We ran r2SCAN+rVV10 on monoclinic W3NaTe3 (C2/m) and found that its unit cell volume (Z = 4) is 753.5 Å³ and its volume per atom is 26.91 Å³.

We ran HSE06 hybrid DFT on HfNb2TaN4 (P3m1) and found that its cell volume V (Z = 1) is 85.62 Å³.

When Sc4PSe3 (Pm-3m) is calculated with PET-OMAD-S (machine-learned potential), the volume of the conventional unit cell is 153.8 Å³ and the number of atoms in the cell is 8.

When orthorhombic In3CuLa (Fmm2) is calculated with vdW-DF-cx, the unit cell volume (20 atoms) is 472.6 Å³.

When Nb5In (P-62m) is calculated with optB86b-vdW, the volume of the conventional unit cell is 111.3 Å³ and the number of atoms in the cell is 6.

When monoclinic ZrS3 (P2_1/m) is calculated with r2SCAN+D4, the volume of the unit cell (8 atoms) is 168.9 Å³.

We ran r2SCAN meta-GGA on trigonal Sn4CaBa (P-3m1) and found that its volume of the conventional unit cell is 198.5 Å³ and its number of formula units Z is 1.

When CsCoO2 (P212121) is calculated with r2SCAN+U, the unit cell volume is 287.8 Å³ and the number of atoms in the cell is 16.

We ran rigid-ion Morse (force field) on Ti3SnO8 (C222) and found that its volume of the unit cell is 284.8 Å³, its number of atoms in the cell is 24 and its volume per atom is 11.86 Å³.

We ran r2SCAN meta-GGA on rhombohedral In2Fe5Ti6 (R-3m) and found that its unit-cell volume (hexagonal axes, 39 atoms) is 596.3 Å³.

When trigonal InAl5Sb6 (P31m) is calculated with PET-OMAD-S (machine-learned potential), the cell volume V (12 atoms) is 358.7 Å³ and the volume per atom is 29.90 Å³.

We ran PBE+D3(BJ) on trigonal CdMgPI (P3m1) and found that its conventional cell volume (4 atoms) is 122.0 Å³.

We ran PBE+D3 on orthorhombic AlB5N6 (Amm2) and found that its unit-cell volume (24 atoms) is 241.9 Å³.

When Mo3W5 (C2) is calculated with SevenNet-l3i5 (machine-learned potential), the cell volume is 257.7 Å³ and the number of atoms in the cell is 16.

We ran optB86b-vdW on monoclinic In2Hg3Se6 (Cm) and found that its unit-cell volume is 643.7 Å³ and its number of formula units Z is 2.

We ran r2SCAN-L on body-centered cubic Ga (Im-3m) and found that its volume of the unit cell (2 atoms) is 37.42 Å³ and its volume per atom is 18.71 Å³.

We ran r2SCAN meta-GGA on cubic AuSr2Sb (Fm-3m) and found that its unit cell volume is 491.0 Å³, its number of formula units Z is 4 and its volume per atom is 30.68 Å³.

We ran r2SCAN meta-GGA on Cs3CeF6 (Fm-3m) and found that its conventional cell volume (Z = 4) is 1052 Å³.

When cubic MnAs (Fm-3m) is calculated with PET-OMat-S (machine-learned potential), the conventional cell volume is 137.3 Å³ and the number of formula units Z is 4.

We ran EAM (force field) on PdAg2 (Immm) and found that its cell volume V (Z = 2) is 96.58 Å³ and its volume per atom is 16.10 Å³.

We ran DFT (PBEsol) on monoclinic Ni2GeSi (P2_1/m) and found that its volume of the unit cell (8 atoms) is 99.72 Å³.

When In5Ga3Sb8 (C2/m) is calculated with HSE06 hybrid DFT, the unit cell volume is 841.6 Å³, the number of formula units Z is 2 and the volume per atom is 26.30 Å³.

When rhombohedral AlGa2InP4 (R3m) is calculated with r2SCAN meta-GGA, the volume of the unit cell (hexagonal axes) is 519.6 Å³ and the number of atoms in the cell is 24.

When orthorhombic Sn5In2V3 (Cmmm) is calculated with r2SCAN meta-GGA, the conventional cell volume is 3595 Å³ and the number of atoms in the cell is 160.